LaYGe2 in Pmc21 was studied in r2SCAN, where its elastic constant (C11) equals 126 GPa, its elastic constant (C12) equals 34.8 GPa, its elastic constant (C13) equals 57.7 GPa, its elastic constant (C22) equals 142 GPa, its elastic constant (C23) equals 46.0 GPa and its elastic constant (C33) equals 135 GPa.
BaLaSb2Se6 in No. 14 was studied in r²SCAN+rVV10, where its elastic constant (C44) equals 22.5 GPa, its elastic constant (C55) equals 34.7 GPa, its elastic constant (C66) equals 18.0 GPa, its elastic constant (C15) equals 1.2 GPa, its elastic constant (C25) equals -0.1 GPa and its elastic constant (C35) equals 2.6 GPa.
BeP2 in No. 15 was studied in r2SCAN, where its elastic constant (C46) equals -0.5 GPa.
Ga5Al4 in No. 139 was studied in r2SCAN (remark: elastically unstable), where its elastic constant (C11) equals 61.3 GPa, its elastic constant (C12) equals 79.3 GPa, its elastic constant (C13) equals 66.7 GPa, its elastic constant (C33) equals 80.0 GPa, its elastic constant (C44) equals 16.4 GPa and its elastic constant (C66) equals 6.6 GPa.
Within r2SCAN, KFeAlH6 in No. 149 is found to have an elastic constant (C11) of 125 GPa, an elastic constant (C12) of 36.1 GPa, an elastic constant (C13) of 16.7 GPa, an elastic constant (C33) of 68.8 GPa, an elastic constant (C44) of 11.9 GPa and an elastic constant (C15) of 4.3 GPa.
Within r2SCAN, W4MoCr in No. 123 is found to have an elastic constant (C11) of 526 GPa, an elastic constant (C12) of 187 GPa, an elastic constant (C13) of 191 GPa, an elastic constant (C33) of 533 GPa, an elastic constant (C44) of 126 GPa and an elastic constant (C66) of 130 GPa.
Ti2PS10 in No. 18 was studied in r²SCAN+rVV10, where its elastic constant (C44) equals 5.4 GPa, its elastic constant (C55) equals 14.1 GPa and its elastic constant (C66) equals 11.1 GPa.
Ti4V4Mo3 in C2/m was studied in r2SCAN, where its elastic constant (C44) equals 76.9 GPa, its elastic constant (C55) equals 53.5 GPa, its elastic constant (C66) equals 46.1 GPa, its elastic constant (C15) equals 1.8 GPa, its elastic constant (C25) equals -5.0 GPa and its elastic constant (C35) equals 0.4 GPa.
Within r²SCAN+rVV10, Bi4As3 in No. 166 is found to have an elastic constant (C11) of 88.6 GPa, an elastic constant (C12) of 41.7 GPa, an elastic constant (C13) of 47.8 GPa, an elastic constant (C33) of 45.1 GPa, an elastic constant (C44) of 28.9 GPa and an elastic constant (C14) of 19.4 GPa.
Fe5Al8 in No. 217 was studied in r2SCAN, where its elastic constant (C11) equals 234 GPa, its elastic constant (C12) equals 82.2 GPa and its elastic constant (C44) equals 44.5 GPa.
Bi17W3O33 in No. 1 was studied in r²SCAN+U, where its elastic constant (C11) equals 51.8 GPa, its elastic constant (C12) equals 28.0 GPa, its elastic constant (C13) equals 29.1 GPa, its elastic constant (C22) equals 106 GPa, its elastic constant (C23) equals 40.1 GPa and its elastic constant (C33) equals 111 GPa.
Within r²SCAN+rVV10, Sn4Sb2TeSe in No. 42 is found to have an elastic constant (C11) of 75.7 GPa, an elastic constant (C12) of 26.3 GPa, an elastic constant (C13) of 43.5 GPa, an elastic constant (C22) of 103 GPa, an elastic constant (C23) of 25.1 GPa and an elastic constant (C33) of 66.5 GPa.
Within r2SCAN, CaCu2O4 in No. 53 is found to have an elastic constant (C11) of 285 GPa, an elastic constant (C12) of 54.1 GPa, an elastic constant (C13) of 55.1 GPa, an elastic constant (C22) of 89.6 GPa, an elastic constant (C23) of 71.3 GPa and an elastic constant (C33) of 143 GPa.
Within r²SCAN+rVV10, C2H8Br3CuNO in No. 2 is found to have an elastic constant (C45) of -1.3 GPa, an elastic constant (C46) of -1.4 GPa and an elastic constant (C56) of -3.6 GPa.
Within r2SCAN, ZnPtTeO6 in P42nm is found to have an elastic constant (C11) of 245 GPa, an elastic constant (C12) of 202 GPa, an elastic constant (C13) of 143 GPa, an elastic constant (C33) of 447 GPa, an elastic constant (C44) of 92.8 GPa and an elastic constant (C66) of 185 GPa.
Within r2SCAN, Sc2AuZn3 in No. 69 is found to have an elastic constant (C44) of 66.9 GPa, an elastic constant (C55) of 40.4 GPa and an elastic constant (C66) of 41.5 GPa.
Within r2SCAN, La2ZnSn2 in C2/m is found to have an elastic constant (C11) of 100 GPa, an elastic constant (C12) of 23.8 GPa, an elastic constant (C13) of 31.5 GPa, an elastic constant (C22) of 107 GPa, an elastic constant (C23) of 45.5 GPa and an elastic constant (C33) of 99.1 GPa.
Y3NbPd12 in No. 123 was studied in r2SCAN, where its elastic constant (C11) equals 230 GPa, its elastic constant (C12) equals 115 GPa, its elastic constant (C13) equals 114 GPa, its elastic constant (C33) equals 225 GPa, its elastic constant (C44) equals 81.1 GPa and its elastic constant (C66) equals 86.2 GPa.
Within r²SCAN+U, CoCrF6 in No. 2 is found to have an elastic constant (C45) of -3.6 GPa, an elastic constant (C46) of -1.0 GPa and an elastic constant (C56) of -31.5 GPa.
Within r2SCAN, La2NiCuZn4 in No. 38 is found to have an elastic constant (C11) of 101 GPa, an elastic constant (C12) of 79.0 GPa, an elastic constant (C13) of 43.6 GPa, an elastic constant (C22) of 126 GPa, an elastic constant (C23) of 59.6 GPa and an elastic constant (C33) of 100 GPa.
Sr3YAl8 in R3m was studied in r2SCAN, where its elastic constant (C11) equals 118 GPa, its elastic constant (C12) equals 28.9 GPa, its elastic constant (C13) equals 29.4 GPa, its elastic constant (C33) equals 118 GPa, its elastic constant (C44) equals 45.1 GPa and its elastic constant (C14) equals 1.5 GPa.
CuScS2 in No. 12 was studied in r2SCAN, where its elastic constant (C46) equals -11.4 GPa.
Within r²SCAN+rVV10, Ta2PdSe4S2 in C2/m is found to have an elastic constant (C44) of 17.7 GPa, an elastic constant (C55) of 15.6 GPa, an elastic constant (C66) of 11.3 GPa, an elastic constant (C15) of 5.1 GPa, an elastic constant (C25) of 1.4 GPa and an elastic constant (C35) of 12.9 GPa.
Ag2CdSiTeS3 in No. 8 was studied in r2SCAN, where its elastic constant (C11) equals 87.4 GPa, its elastic constant (C12) equals 32.1 GPa, its elastic constant (C13) equals 45.7 GPa, its elastic constant (C22) equals 74.9 GPa, its elastic constant (C23) equals 43.2 GPa and its elastic constant (C33) equals 67.0 GPa.